DFT results

La8CoCu2 (#12) / r2SCAN meta-GGA / average net Bader charge per La atom 0.57 e / average net Bader charge per Co atom -1.53 e / average net Bader charge per Cu atom -1.50 e
Ca5LaPt6 (#65) / r2SCAN meta-GGA / average net Bader charge per Ca atom 1.38 e / average net Bader charge per La atom 1.53 e / average net Bader charge per Pt atom -1.40 e
YCu3Au2 (#191) / r2SCAN meta-GGA / average net Bader charge per Y atom 1.83 e / average net Bader charge per Cu atom -0.03 e / average net Bader charge per Au atom -0.88 e
C17H15ClO2S (#2) / r²SCAN+rVV10 / average net Bader charge per C atom 0.03 e / average net Bader charge per H atom 0.05 e / average net Bader charge per O atom -1.24 e / average net Bader charge per S atom 1.41 e / average net Bader charge per Cl atom -0.25 e
Ag3Zn (#59) / r2SCAN meta-GGA / average net Bader charge per Ag atom -0.11 e / average net Bader charge per Zn atom 0.33 e
FrSbCl6 (#15) / r²SCAN+rVV10 / average net Bader charge per Fr atom 0.90 e / average net Bader charge per Sb atom 2.36 e / average net Bader charge per Cl atom -0.54 e
CmCoH4 (#63) / r2SCAN meta-GGA / average Bader charge of Cm 1.74 e / average net Bader charge per Co atom 0.30 e / average net Bader charge per H atom -0.51 e
CrNi2Pt8 (#12) / r2SCAN meta-GGA / average net Bader charge per Cr atom 1.19 e / average net Bader charge per Ni atom 0.51 e / average net Bader charge per Pt atom -0.28 e
Cs2Rb3TlF6 (C2/m) / r2SCAN meta-GGA / average net Bader charge per Cs atom 0.89 e / average net Bader charge per Rb atom 0.88 e / average net Bader charge per Tl atom 0.82 e / average net Bader charge per F atom -0.87 e
CaCoZnGa2 (#123) / r2SCAN meta-GGA / average net Bader charge per Ca atom 1.37 e / average net Bader charge per Co atom -0.71 e / average net Bader charge per Zn atom -0.17 e / average net Bader charge per Ga atom -0.25 e
La4SnAs2Te (#10) / r²SCAN+rVV10 / average net Bader charge per La atom 1.59 e / average net Bader charge per Sn atom -1.59 e / average net Bader charge per As atom -1.71 e / average net Bader charge per Te atom -1.32 e
YHgTc2O8 (#164) / r²SCAN+rVV10 / average net Bader charge per Y atom 2.32 e / average net Bader charge per Hg atom 0.15 e / average net Bader charge per Tc atom 2.54 e / average net Bader charge per O atom -0.94 e
β-rhenium tetrachloride (#13) / r²SCAN+rVV10 / average net Bader charge per Re atom 1.71 e / average net Bader charge per Cl atom -0.43 e
Sc3PtAu2 (#123) / r2SCAN meta-GGA / average net Bader charge per Sc atom 1.67 e / average net Bader charge per Pt atom -1.81 e / average net Bader charge per Au atom -1.60 e
CoNiRhPt (I-4m2) / r2SCAN meta-GGA / average net Bader charge per Co atom 0.57 e / average net Bader charge per Ni atom 0.26 e / average net Bader charge per Rh atom -0.17 e / average net Bader charge per Pt atom -0.66 e
C9H9ClCuN5 (#2) / r²SCAN+rVV10 / average net Bader charge per Cu atom 0.75 e / average net Bader charge per C atom 0.24 e / average net Bader charge per N atom -0.61 e / average net Bader charge per H atom 0.09 e / average net Bader charge per Cl atom -0.70 e
CaRuSn2 (Cmcm) / r2SCAN meta-GGA / average net Bader charge per Ca atom 1.38 e / average net Bader charge per Ru atom -1.09 e / average net Bader charge per Sn atom -0.14 e
LaMnRuC2 (#119) / r2SCAN meta-GGA / average net Bader charge per La atom 1.53 e / average net Bader charge per Mn atom 0.88 e / average net Bader charge per Ru atom 0.20 e / average net Bader charge per C atom -1.31 e
EuTl2 (P63/mmc) / r2SCAN meta-GGA / average net Bader charge per Eu atom 1.24 e / average net Bader charge per Tl atom -0.62 e
La6Cu5Au (Immm) / r2SCAN meta-GGA / average net Bader charge per La atom 1.26 e / average net Bader charge per Cu atom -1.19 e / average net Bader charge per Au atom -1.63 e
NaHgPaCl6 (#163) / r²SCAN+rVV10 / average net Bader charge per Na atom 0.88 e / average net Bader charge per Hg atom 0.07 e / average net Bader charge per Pa atom 2.66 e / average net Bader charge per Cl atom -0.60 e
AgCrHfS4 (#3) / r2SCAN meta-GGA / average net Bader charge per Ag atom 0.53 e / average net Bader charge per Cr atom 1.40 e / average net Bader charge per Hf atom 2.24 e / average net Bader charge per S atom -1.04 e
KTaF6 (Fm-3m) / r2SCAN meta-GGA / average net Bader charge per K atom 0.94 e / average net Bader charge per Ta atom 3.30 e / average net Bader charge per F atom -0.71 e
Rb2SiSe2S (#12) / r²SCAN+rVV10 / average net Bader charge per Rb atom 0.82 e / average net Bader charge per Si atom 2.44 e / average net Bader charge per Se atom -1.32 e / average net Bader charge per S atom -1.44 e
Zr2Co2Au (#127) / r2SCAN meta-GGA / average net Bader charge per Zr atom 1.55 e / average net Bader charge per Co atom -0.92 e / average net Bader charge per Au atom -1.27 e
SbF3 (antimony(III) fluoride) (#19) / r2SCAN meta-GGA / average net Bader charge per Sb atom 2.26 e / average net Bader charge per F atom -0.75 e
Y6NiI10 (#2) / r²SCAN+rVV10 / average net Bader charge per Y atom 1.71 e / average net Bader charge per Ni atom -3.02 e / average net Bader charge per I atom -0.73 e
Ta3C (#59) / r2SCAN meta-GGA / average net Bader charge per Ta atom 0.68 e / average net Bader charge per C atom -2.04 e
Ti2O3 (titanium sesquioxide) (#12) / r²SCAN+U / average net Bader charge per Ti atom 2.03 e / average net Bader charge per O atom -1.36 e
PdAuIn2 (#164) / r2SCAN meta-GGA / average net Bader charge per Pd atom -0.61 e / average net Bader charge per Au atom -0.78 e / average net Bader charge per In atom 0.69 e
La2PtGa (#11) / r2SCAN meta-GGA / average net Bader charge per La atom 1.38 e / average net Bader charge per Pt atom -1.77 e / average net Bader charge per Ga atom -0.99 e
Na2MnCrTe4 (P2/m) / r²SCAN+rVV10 / average net Bader charge per Na atom 0.84 e / average net Bader charge per Mn atom 0.99 e / average net Bader charge per Cr atom 1.07 e / average net Bader charge per Te atom -0.93 e